When free carriers (electrons) in rhombohedral Ga2 O7 Sb2 Sr1 (R32) is calculated with HSE06 + spin-orbit coupling, the Seebeck coefficient at 900 K (doping 1e+18 per cm³) is -702 μV/K, the Seebeck coefficient at 900 K (doping 1e+19 per cm³) is -504 μV/K, the Seebeck coefficient at 900 K (doping 1e+20 per cm³) is -305 μV/K and the Seebeck coefficient at 900 K (doping 1e+21 per cm³) is -110 μV/K.
We ran HSE06 + spin-orbit coupling on hole carriers in w-boron arsenide and found that its Seebeck coefficient at 900 K (doping 1e+18 per cm³) is 551 μV/K, its Seebeck coefficient at 900 K (doping 1e+19 per cm³) is 356 μV/K and its Seebeck coefficient at 900 K (doping 1e+20 per cm³) is 182 μV/K.
When hole carriers in trigonal Ba1 Bi2 Sr2 (P3̄m1) is calculated with r2SCAN + spin-orbit coupling (remark: The undoped crystal's own electrons and holes change the coefficient by 10 μV/K or more up to 10¹⁸ per cm³ at 900 K, and the second set's often at heavier doping and lower temperature too. Those values hang on the gap, and on giving electrons and holes the same relaxation time. r2SCAN usually makes a gap too narrow. HSE06 gives these bands a gap of 1.01 eV), the Seebeck coefficient at 900 K (doping 1e+18 per cm³) is 428 μV/K, the Seebeck coefficient at 900 K (doping 1e+19 per cm³) is 498 μV/K, the Seebeck coefficient at 900 K (doping 1e+20 per cm³) is 308 μV/K and the Seebeck coefficient at 900 K (doping 1e+21 per cm³) is 139 μV/K.
We ran HSE06 + spin-orbit coupling on free carriers (electrons) in orthorhombic Ba3 S1 Se2 (Immm) and found that its Seebeck coefficient at 900 K (doping 1e+18 per cm³) is -638 μV/K, its Seebeck coefficient at 900 K (doping 1e+19 per cm³) is -440 μV/K, its Seebeck coefficient at 900 K (doping 1e+20 per cm³) is -246 μV/K and its Seebeck coefficient at 900 K (doping 1e+21 per cm³) is -89 μV/K.
We ran r2SCAN + spin-orbit coupling on hole carriers in α-iron tetraphosphide (remark: The undoped crystal's own electrons and holes change the coefficient by 10 μV/K or more up to 10¹⁸ per cm³ at 900 K, and the second set's often at heavier doping and lower temperature too. Those values hang on the gap, and on giving electrons and holes the same relaxation time. r2SCAN usually makes a gap too narrow) and found that its Seebeck coefficient at 900 K (doping 1e+18 per cm³) is 583 μV/K, its Seebeck coefficient at 900 K (doping 1e+19 per cm³) is 560 μV/K, its Seebeck coefficient at 900 K (doping 1e+20 per cm³) is 366 μV/K and its Seebeck coefficient at 900 K (doping 1e+21 per cm³) is 176 μV/K.
When free carriers (electrons) in triclinic Ag2 Ba1 S1 Se3 Ti1 (P1) is calculated with HSE06 + spin-orbit coupling, the Seebeck coefficient at 900 K (doping 1e+18 per cm³) is -749 μV/K, the Seebeck coefficient at 900 K (doping 1e+19 per cm³) is -561 μV/K, the Seebeck coefficient at 900 K (doping 1e+20 per cm³) is -364 μV/K and the Seebeck coefficient at 900 K (doping 1e+21 per cm³) is -179 μV/K.
We ran HSE06 + spin-orbit coupling on hole carriers in orthorhombic Ba3 S5 Si1 (Pnma) and found that its Seebeck coefficient at 900 K (doping 1e+18 per cm³) is 789 μV/K, its Seebeck coefficient at 900 K (doping 1e+19 per cm³) is 591 μV/K, its Seebeck coefficient at 900 K (doping 1e+20 per cm³) is 393 μV/K and its Seebeck coefficient at 900 K (doping 1e+21 per cm³) is 194 μV/K.
We ran HSE06 + spin-orbit coupling on electrons in SrP3 (C2/m) and found that its Seebeck coefficient at 900 K (doping 1e+18 per cm³) is -64 μV/K, its Seebeck coefficient at 900 K (doping 1e+19 per cm³) is -208 μV/K and its Seebeck coefficient at 900 K (doping 1e+20 per cm³) is -144 μV/K.
When holes in InSe3 (P1) is calculated with HSE06 + spin-orbit coupling, the Seebeck coefficient at 900 K (doping 1e+18 per cm³) is 710 μV/K, the Seebeck coefficient at 900 K (doping 1e+19 per cm³) is 516 μV/K, the Seebeck coefficient at 900 K (doping 1e+20 per cm³) is 318 μV/K and the Seebeck coefficient at 900 K (doping 1e+21 per cm³) is 119 μV/K.
We ran HSE06 + spin-orbit coupling on free carriers (electrons) in monoclinic Ca1 S2 Sn1 (P2₁/m) and found that its Seebeck coefficient at 900 K (doping 1e+18 per cm³) is -445 μV/K, its Seebeck coefficient at 900 K (doping 1e+19 per cm³) is -290 μV/K and its Seebeck coefficient at 900 K (doping 1e+20 per cm³) is -135 μV/K.
When hole carriers in rhombohedral B1 S2 Tl1 (R3̄m) is calculated with HSE06 + spin-orbit coupling, the Seebeck coefficient at 900 K (doping 1e+18 per cm³) is 797 μV/K, the Seebeck coefficient at 900 K (doping 1e+19 per cm³) is 598 μV/K, the Seebeck coefficient at 900 K (doping 1e+20 per cm³) is 400 μV/K and the Seebeck coefficient at 900 K (doping 1e+21 per cm³) is 201 μV/K.
When hole carriers in monoclinic Bi2 Ca2 O5 (P2₁/c) is calculated with r2SCAN + spin-orbit coupling, the Seebeck coefficient at 900 K (doping 1e+18 per cm³) is 711 μV/K, the Seebeck coefficient at 900 K (doping 1e+19 per cm³) is 513 μV/K, the Seebeck coefficient at 900 K (doping 1e+20 per cm³) is 316 μV/K and the Seebeck coefficient at 900 K (doping 1e+21 per cm³) is 132 μV/K.